rhombohedral Al4GaSb5 (#160); PET-OMAD-S+D3(BJ) (machine-learned potential); volume of the unit cell (hexagonal axes) 841.9 Å³; number of formula units Z 3; volume per atom 28.06 Å³
monoclinic Sc2BiNa3Se6 (#12); r²SCAN; unit cell volume (24 atoms) 584.2 Å³
ReTe2 (Pa-3); GGA-PBE; volume of the conventional unit cell 287.4 Å³; number of formula units Z 4
monoclinic ScBa3Sb3 (#14); r²SCAN+rVV10; cell volume V 1137 Å³; number of formula units Z 4